Compound	Symmetry	Theory	Total solar absorptance of an opaque surface [%]	Daylight transmittance of a 10 nm film [%]	Spectral width of the indefinite-permittivity range [eV]	Average interband contribution to Im(ε) in the 800–2500 nm range
CaAgBi	P-62m	r2SCAN+rVV10	53	18	0.00	6.9
YbMn2As2	P-3m1	r2SCAN	65	39	0.00	8.3